Holes in Ge4SiS6 [Cc] was studied in HSE06 + spin-orbit coupling, where its Seebeck coefficient at 300 K (doping 1e+18 per cm³) equals 575 μV/K, its Seebeck coefficient at 300 K (doping 1e+19 per cm³) equals 379 μV/K and its Seebeck coefficient at 300 K (doping 1e+20 per cm³) equals 195 μV/K.

Electrons in Ca2VN3 [C2/c] was studied in HSE06 + spin-orbit coupling, where its Seebeck coefficient at 300 K (doping 1e+18 per cm³) equals -658 μV/K, its Seebeck coefficient at 300 K (doping 1e+19 per cm³) equals -459 μV/K, its Seebeck coefficient at 300 K (doping 1e+20 per cm³) equals -262 μV/K and its Seebeck coefficient at 300 K (doping 1e+21 per cm³) equals -79 μV/K.

Within r2SCAN + spin-orbit coupling, holes in Hg3CdTe4 [Pmn21] (remark: The undoped crystal's own electrons and holes change the coefficient by 10 μV/K or more up to 10¹⁹ per cm³ at 300 K, up to 10¹⁹ at 600 K and up to 10²⁰ at 900 K, and the second set's often at heavier doping and lower temperature too. Those values, of which some even have their sign reversed, hang on the gap, and on giving electrons and holes the same relaxation time. r2SCAN can close a real gap) is found to have a Seebeck coefficient at 300 K (doping 1e+18 per cm³) of -43 μV/K, a Seebeck coefficient at 300 K (doping 1e+19 per cm³) of 157 μV/K, a Seebeck coefficient at 300 K (doping 1e+20 per cm³) of 96 μV/K and a Seebeck coefficient at 300 K (doping 1e+21 per cm³) of 22 μV/K.

Within HSE06 + spin-orbit coupling, electrons in CaZnAsF [P4/nmm] is found to have a Seebeck coefficient at 300 K (doping 1e+18 per cm³) of -382 μV/K, a Seebeck coefficient at 300 K (doping 1e+19 per cm³) of -202 μV/K, a Seebeck coefficient at 300 K (doping 1e+20 per cm³) of -108 μV/K and a Seebeck coefficient at 300 K (doping 1e+21 per cm³) of -29 μV/K.

Within r2SCAN + spin-orbit coupling, holes in KDP-type ammonium dihydrogen arsenate (remark: The holes are so heavy that they may hop rather than move in bands, which the calculation assumes) is found to have a Seebeck coefficient at 300 K (doping 1e+18 per cm³) of 819 μV/K, a Seebeck coefficient at 300 K (doping 1e+19 per cm³) of 620 μV/K, a Seebeck coefficient at 300 K (doping 1e+20 per cm³) of 422 μV/K and a Seebeck coefficient at 300 K (doping 1e+21 per cm³) of 226 μV/K.

Electrons in orthorhombic tungsten trioxide [Pbcn] was studied in HSE06 + spin-orbit coupling, where its Seebeck coefficient at 300 K (doping 1e+18 per cm³) equals -493 μV/K, its Seebeck coefficient at 300 K (doping 1e+19 per cm³) equals -302 μV/K, its Seebeck coefficient at 300 K (doping 1e+20 per cm³) equals -143 μV/K and its Seebeck coefficient at 300 K (doping 1e+21 per cm³) equals -25 μV/K.

Holes in YAg₃Te₃ [R3̄] was studied in r2SCAN + spin-orbit coupling, where its Seebeck coefficient at 300 K (doping 1e+18 per cm³) equals 339 μV/K, its Seebeck coefficient at 300 K (doping 1e+19 per cm³) equals 161 μV/K, its Seebeck coefficient at 300 K (doping 1e+20 per cm³) equals 86 μV/K and its Seebeck coefficient at 300 K (doping 1e+21 per cm³) equals 31 μV/K.

Within HSE06 + spin-orbit coupling, electrons in PdB₂O₄ [I4̄2d] is found to have a Seebeck coefficient at 300 K (doping 1e+18 per cm³) of -550 μV/K, a Seebeck coefficient at 300 K (doping 1e+19 per cm³) of -353 μV/K, a Seebeck coefficient at 300 K (doping 1e+20 per cm³) of -169 μV/K and a Seebeck coefficient at 300 K (doping 1e+21 per cm³) of -53 μV/K.

Electrons in ZnGaAlO₄ [Imma] was studied in r2SCAN + spin-orbit coupling, where its Seebeck coefficient at 300 K (doping 1e+18 per cm³) equals -345 μV/K, its Seebeck coefficient at 300 K (doping 1e+19 per cm³) equals -161 μV/K and its Seebeck coefficient at 300 K (doping 1e+20 per cm³) equals -45 μV/K.

Electrons in Sr₃SiO₅ (tristrontium silicate) [I4/mcm] was studied in r2SCAN + spin-orbit coupling, where its Seebeck coefficient at 300 K (doping 1e+18 per cm³) equals -409 μV/K, its Seebeck coefficient at 300 K (doping 1e+19 per cm³) equals -228 μV/K, its Seebeck coefficient at 300 K (doping 1e+20 per cm³) equals -127 μV/K and its Seebeck coefficient at 300 K (doping 1e+21 per cm³) equals -62 μV/K.

Electrons in KBN₂H₆ [P2₁] was studied in HSE06 + spin-orbit coupling, where its Seebeck coefficient at 300 K (doping 1e+18 per cm³) equals -589 μV/K, its Seebeck coefficient at 300 K (doping 1e+19 per cm³) equals -391 μV/K, its Seebeck coefficient at 300 K (doping 1e+20 per cm³) equals -203 μV/K and its Seebeck coefficient at 300 K (doping 1e+21 per cm³) equals -64 μV/K.

Within r2SCAN + spin-orbit coupling, electrons in Ca₄Bi₂Te [I4̄2d] (remark: The undoped crystal's own electrons and holes change the coefficient by 10 μV/K or more up to 10¹⁹ per cm³ at 900 K, and the second set's often at heavier doping and lower temperature too. Those values hang on the gap, and on giving electrons and holes the same relaxation time. r2SCAN usually makes a gap too narrow. HSE06 gives these bands a gap of 1.19 eV) is found to have a Seebeck coefficient at 300 K (doping 1e+18 per cm³) of -687 μV/K, a Seebeck coefficient at 300 K (doping 1e+19 per cm³) of -489 μV/K, a Seebeck coefficient at 300 K (doping 1e+20 per cm³) of -293 μV/K and a Seebeck coefficient at 300 K (doping 1e+21 per cm³) of -118 μV/K.

Holes in In₂(C₂O₄)(SeO₃)₂·4H₂O [P1̄] was studied in r2SCAN + spin-orbit coupling, where its Seebeck coefficient at 300 K (doping 1e+18 per cm³) equals 652 μV/K, its Seebeck coefficient at 300 K (doping 1e+19 per cm³) equals 454 μV/K, its Seebeck coefficient at 300 K (doping 1e+20 per cm³) equals 258 μV/K and its Seebeck coefficient at 300 K (doping 1e+21 per cm³) equals 82 μV/K.

Holes in Li₂TaNbO₆ [R3] was studied in HSE06 + spin-orbit coupling, where its Seebeck coefficient at 300 K (doping 1e+18 per cm³) equals 674 μV/K, its Seebeck coefficient at 300 K (doping 1e+19 per cm³) equals 477 μV/K, its Seebeck coefficient at 300 K (doping 1e+20 per cm³) equals 292 μV/K and its Seebeck coefficient at 300 K (doping 1e+21 per cm³) equals 156 μV/K.

Electrons in SbO(AsO₄) [C2/c] was studied in r2SCAN + spin-orbit coupling, where its Seebeck coefficient at 300 K (doping 1e+18 per cm³) equals -388 μV/K, its Seebeck coefficient at 300 K (doping 1e+19 per cm³) equals -198 μV/K and its Seebeck coefficient at 300 K (doping 1e+20 per cm³) equals -62 μV/K.

Within r2SCAN + spin-orbit coupling, holes in HgGa₄As₄Se [R3m] (remark: The undoped crystal's own electrons and holes change the coefficient by 10 μV/K or more up to 10¹⁸ per cm³ at 600 K and up to 10¹⁹ at 900 K, and the second set's often at heavier doping and lower temperature too. Those values, of which some even have their sign reversed, hang on the gap, and on giving electrons and holes the same relaxation time. r2SCAN usually makes a gap too narrow. HSE06 gives these bands a gap of 0.90 eV) is found to have a Seebeck coefficient at 300 K (doping 1e+18 per cm³) of 366 μV/K, a Seebeck coefficient at 300 K (doping 1e+19 per cm³) of 197 μV/K and a Seebeck coefficient at 300 K (doping 1e+20 per cm³) of 86 μV/K.

Electrons in YInO₃ (yttrium indium oxide) [R3̄c] was studied in r2SCAN + spin-orbit coupling, where its Seebeck coefficient at 300 K (doping 1e+18 per cm³) equals -389 μV/K, its Seebeck coefficient at 300 K (doping 1e+19 per cm³) equals -200 μV/K and its Seebeck coefficient at 300 K (doping 1e+20 per cm³) equals -62 μV/K.

Within r2SCAN + spin-orbit coupling, electrons in Ba3Zn3(TeO6)(PO4)2 [P321] is found to have a Seebeck coefficient at 300 K (doping 1e+18 per cm³) of -410 μV/K, a Seebeck coefficient at 300 K (doping 1e+19 per cm³) of -219 μV/K and a Seebeck coefficient at 300 K (doping 1e+20 per cm³) of -72 μV/K.

Within r2SCAN + spin-orbit coupling, holes in Cs₂AgTaS₄ [Fddd] is found to have a Seebeck coefficient at 300 K (doping 1e+18 per cm³) of 692 μV/K, a Seebeck coefficient at 300 K (doping 1e+19 per cm³) of 494 μV/K, a Seebeck coefficient at 300 K (doping 1e+20 per cm³) of 297 μV/K and a Seebeck coefficient at 300 K (doping 1e+21 per cm³) of 106 μV/K.

Within HSE06 + spin-orbit coupling, holes in YGeF₇ [P2₁] (remark: The holes are so heavy that they may hop rather than move in bands, which the calculation assumes) is found to have a Seebeck coefficient at 300 K (doping 1e+18 per cm³) of 769 μV/K, a Seebeck coefficient at 300 K (doping 1e+19 per cm³) of 571 μV/K, a Seebeck coefficient at 300 K (doping 1e+20 per cm³) of 372 μV/K and a Seebeck coefficient at 300 K (doping 1e+21 per cm³) of 168 μV/K.

Within HSE06 + spin-orbit coupling, electrons in CdGaSbS [R3m] is found to have a Seebeck coefficient at 300 K (doping 1e+18 per cm³) of -239 μV/K, a Seebeck coefficient at 300 K (doping 1e+19 per cm³) of -89 μV/K and a Seebeck coefficient at 300 K (doping 1e+20 per cm³) of -27 μV/K.

Within r2SCAN + spin-orbit coupling, holes in Ca2WO5 [C2] is found to have a Seebeck coefficient at 300 K (doping 1e+18 per cm³) of 686 μV/K, a Seebeck coefficient at 300 K (doping 1e+19 per cm³) of 488 μV/K, a Seebeck coefficient at 300 K (doping 1e+20 per cm³) of 294 μV/K and a Seebeck coefficient at 300 K (doping 1e+21 per cm³) of 125 μV/K.

Electrons in half-Heusler TiIrAs [F4̄3m] was studied in HSE06 + spin-orbit coupling, where its Seebeck coefficient at 300 K (doping 1e+18 per cm³) equals -344 μV/K, its Seebeck coefficient at 300 K (doping 1e+19 per cm³) equals -164 μV/K, its Seebeck coefficient at 300 K (doping 1e+20 per cm³) equals -95 μV/K and its Seebeck coefficient at 300 K (doping 1e+21 per cm³) equals -79 μV/K.

Within r2SCAN + spin-orbit coupling, electrons in SnW₂O₈ [P2/c] is found to have a Seebeck coefficient at 300 K (doping 1e+18 per cm³) of -482 μV/K, a Seebeck coefficient at 300 K (doping 1e+19 per cm³) of -287 μV/K, a Seebeck coefficient at 300 K (doping 1e+20 per cm³) of -121 μV/K and a Seebeck coefficient at 300 K (doping 1e+21 per cm³) of -40 μV/K.

Holes in AuAsSe [Pca2₁] was studied in r2SCAN + spin-orbit coupling (remark: The undoped crystal's own electrons and holes change the coefficient by 10 μV/K or more up to 10¹⁹ per cm³ at 600 K and up to 10¹⁹ at 900 K, and the second set's often at heavier doping and lower temperature too. Those values, of which some even have their sign reversed, hang on the gap, and on giving electrons and holes the same relaxation time. r2SCAN usually makes a gap too narrow. HSE06 gives these bands a gap of 0.71 eV), where its Seebeck coefficient at 300 K (doping 1e+18 per cm³) equals 547 μV/K, its Seebeck coefficient at 300 K (doping 1e+19 per cm³) equals 351 μV/K, its Seebeck coefficient at 300 K (doping 1e+20 per cm³) equals 169 μV/K and its Seebeck coefficient at 300 K (doping 1e+21 per cm³) equals 40 μV/K.

Within r2SCAN + spin-orbit coupling, electrons in KCd(CO₃)F [P6̄c2] is found to have a Seebeck coefficient at 300 K (doping 1e+18 per cm³) of -418 μV/K, a Seebeck coefficient at 300 K (doping 1e+19 per cm³) of -226 μV/K and a Seebeck coefficient at 300 K (doping 1e+20 per cm³) of -76 μV/K.

Within HSE06 + spin-orbit coupling, electrons in Ba₂BiInO₆ [Fm3̄m] is found to have a Seebeck coefficient at 300 K (doping 1e+18 per cm³) of -251 μV/K, a Seebeck coefficient at 300 K (doping 1e+19 per cm³) of -92 μV/K and a Seebeck coefficient at 300 K (doping 1e+20 per cm³) of -24 μV/K.

Electrons in CaCd₂Sb₂ [P3̄m1] was studied in r2SCAN + spin-orbit coupling (remark: The undoped crystal's own electrons and holes change the coefficient by 10 μV/K or more up to 10¹⁸ per cm³ at 600 K and up to 10¹⁹ at 900 K, and the second set's often at heavier doping and lower temperature too. Those values hang on the gap, and on giving electrons and holes the same relaxation time. r2SCAN usually makes a gap too narrow. HSE06 gives these bands a gap of 0.56 eV), where its Seebeck coefficient at 300 K (doping 1e+18 per cm³) equals -380 μV/K, its Seebeck coefficient at 300 K (doping 1e+19 per cm³) equals -205 μV/K, its Seebeck coefficient at 300 K (doping 1e+20 per cm³) equals -104 μV/K and its Seebeck coefficient at 300 K (doping 1e+21 per cm³) equals -30 μV/K.

Holes in Ag2CdSiO4 [I-4] was studied in r2SCAN + spin-orbit coupling (remark: The undoped crystal's own electrons and holes change the coefficient by 10 μV/K or more up to 10¹⁸ per cm³ at 300 K, up to 10¹⁹ at 600 K and up to 10²⁰ at 900 K, and the second set's often at heavier doping and lower temperature too. Those values, of which some even have their sign reversed, hang on the gap, and on giving electrons and holes the same relaxation time. r2SCAN usually makes a gap too narrow. HSE06 gives these bands a gap of 1.24 eV), where its Seebeck coefficient at 300 K (doping 1e+18 per cm³) equals 449 μV/K, its Seebeck coefficient at 300 K (doping 1e+19 per cm³) equals 337 μV/K, its Seebeck coefficient at 300 K (doping 1e+20 per cm³) equals 156 μV/K and its Seebeck coefficient at 300 K (doping 1e+21 per cm³) equals 42 μV/K.

Holes in SnAs₄Se₇ [P3̄m1] was studied in HSE06 + spin-orbit coupling, where its Seebeck coefficient at 300 K (doping 1e+18 per cm³) equals 541 μV/K, its Seebeck coefficient at 300 K (doping 1e+19 per cm³) equals 342 μV/K and its Seebeck coefficient at 300 K (doping 1e+20 per cm³) equals 138 μV/K.

Electrons in Tl₂Au₂P₂Se₆ [C2/m] was studied in r2SCAN + spin-orbit coupling (remark: The undoped crystal's own electrons and holes change the coefficient by 10 μV/K or more up to 10¹⁸ per cm³ at 900 K, and the second set's often at heavier doping and lower temperature too. Those values hang on the gap, and on giving electrons and holes the same relaxation time. r2SCAN usually makes a gap too narrow. HSE06 gives these bands a gap of 1.55 eV), where its Seebeck coefficient at 300 K (doping 1e+18 per cm³) equals -414 μV/K, its Seebeck coefficient at 300 K (doping 1e+19 per cm³) equals -226 μV/K, its Seebeck coefficient at 300 K (doping 1e+20 per cm³) equals -101 μV/K and its Seebeck coefficient at 300 K (doping 1e+21 per cm³) equals -28 μV/K.

Within HSE06 + spin-orbit coupling, electrons in GaZr₂(PO₄)₃ [R3̄c] (remark: The electrons are so heavy that they may hop rather than move in bands, which the calculation assumes) is found to have a Seebeck coefficient at 300 K (doping 1e+18 per cm³) of -731 μV/K, a Seebeck coefficient at 300 K (doping 1e+19 per cm³) of -532 μV/K, a Seebeck coefficient at 300 K (doping 1e+20 per cm³) of -334 μV/K and a Seebeck coefficient at 300 K (doping 1e+21 per cm³) of -134 μV/K.